Ti4CuC2S [P-6m2, #187] | r²SCAN | absorption cross section per unit volume of a small sphere in water from 400 to 700 nm 14 μm²/μm³ | absorption cross section per unit volume of a small sphere in water from 700 to 1350 nm 6.4 μm²/μm³
Ru2Rh3Pt [Cmcm, #63] | r²SCAN | real part of the dielectric function at 633 nm -33 | imaginary relative permittivity (2nk) at 633 nm 34
YCo2Ge2 [I4/mmm], +3% biaxial strain in the (001) plane | PBEsol | lowest ω_opt(Γ) (< 0 if imaginary) 133.1 cm⁻¹
Zn3BeTe4 [I-42m] | r²SCAN | shear elastic modulus 29 GPa | modulus of elasticity 73 GPa
V2MoAl [P4_2/mmc, #131], under uniaxial strain of -1.5% in the [110] direction, other dimensions fixed | PBEsol | mean density of states in a window of roughly ±0.2 eV centred on EF 1.321 states/eV per atom | strain energy per atom 2.405 meV/atom | axial stress under uniaxial loading (tensile positive) -4.131 GPa
BaLa2In3 [P4/mmm, #123] | r²SCAN | absolute value of the nuclear quadrupole coupling constant of lanthanum 23.0 MHz | highest-frequency La NQR line 4.94 MHz
NaSbS [P2_1/m, #11] | HSE12s | calculated electronic band gap 0.16 eV
γ-TaON, carbon atom occupying an oxygen lattice site, 4i site at (0.36, 0, 0.79), under the growth conditions most favorable for the defect | r2SCAN with HSE06 band edges (remark: further charges may be stable) | formation energy (charge -2, Fermi level at VBM) 7.94 eV
NaPb2VF8 [P-1, #2] | r2SCAN+U | nearest-neighbour V–F distance 1.93 Å | nearest-neighbour Na–F distance 2.20 Å | nearest-neighbour Pb–F distance 2.36 Å
InBr3 [R-3], Zr on In's site | r2SCAN+rVV10 with HSE06 band edges | 300 K emission peak width (FWHM) for capture of a VBM hole by the 0 charge state 0.38 eV
Ta2W3S9Se [R3m, #160], neutral vacancy on the tungsten sublattice (site 3 of 3), 45 atoms per supercell | HSE06 | mean density of states in a window of roughly ±0.4 eV centred on EF 0.251 states/eV per atom
CaAgO2 [Cmme] | r²SCAN | interband ε2 at 3 eV 1.7 | interband ε2 at 5 eV 1.9
TiSnO4 [I4_1md, #109] | r²SCAN | shear elastic modulus 103 GPa | modulus of elasticity 268 GPa
Ta8Fe [I4/mmm, #139], (100) surface plane, terminated by 3 Ta, with Ta2Fe beneath | r²SCAN | scalar surface stress ½ Tr f (positive if tensile) 2.6 N/m
AuAl15Ti8O40 [Pm, #6] | HSE06 | calculated band-gap energy (incl. SOC) 3.22 eV | mass density 4.06 g/cc | formation energy with respect to competing phases 57 meV/atom
SrCuAsF7 [P21/c] | r2SCAN+rVV10 | calculated direct gap Eg^dir 2.45 eV
Sc3RuCoAl3Ga [P-6, #174] | r²SCAN | ΔHf -0.62 eV/atom
Ba2Bi2O2S3 [C2/m, #12] | r2SCAN+rVV10 | volume per atom 24.4 A^3/atom
spinel Y2MgSe4, negative charge carriers (e⁻) | HSE06 with spin–orbit coupling | (S²σ/τ)_max at T = 900 K subject to abs(S) ≥ 100 μV/K 12 ×10¹⁰ W/(m K² s)
Pt2Zn [P2/m, #10], (20-3) surface plane | r²SCAN | surface energy σ 1.53 J/m2
CoPtCu [P4/nmm] | r²SCAN | density of states at the Fermi level with spin-orbit coupling 0.57 per eV per atom | cohesive energy with SOC 4.64 eV/atom
SiGe (31.25% Ge)/SiGe (59.375% Ge) interface, coherently strained to (001)-oriented Si0.75Ge0.25 | HSE06 with spin–orbit coupling | CBO (second layer relative to the first layer) 0.115 eV | VBO (first layer relative to the second layer) -0.290 eV | calculated band gap of the first layer 1.01 eV | calculated band gap of the second layer 0.834 eV
Sc2PdB6 [Pbam, #55] | r²SCAN | elastic constant C44 122 GPa | elastic constant C55 111 GPa | elastic constant C66 191 GPa
Pm-3m NiAl(110)/P6/mmm HfB2(11-20) junction | r2SCAN+rVV10 | work of separation (WoS) 3.63 J/m2 | shortest interfacial contact distance 2.04 Å | contact potential difference Φ(film) − Φ(substrate) 0.374 eV